Computed values

## La2Pd3CuGa4 (P-4m2)
MVS results
remark: doubtful
DOS near E_F (about ±0.2 eV): 0.605 states/eV per atom

## In5PtZr (P4/mmm)
HSE03 results
DOS near E_F (about ±0.2 eV): 0.357 states/eV per atom